Computed values

Hf5MnRu4 (P4/mmm, #123) was studied in r²SCAN, where its surface energy γ of the lowest-energy face in its most stable termination equals 2.15 J m-2.
Within r²SCAN, Sc3SnC (Pm-3m) is found to have a surface energy γ of the lowest-energy face in its most stable termination of 0.91 J m-2 and a work function Φ for the most stable facet and termination of 3.50 eV.
Within r²SCAN, titanium nitride is found to have a surface energy γ of the lowest-energy face in its most stable termination of 1.51 J m-2 and a work function Φ for the most stable facet and termination of 2.75 eV.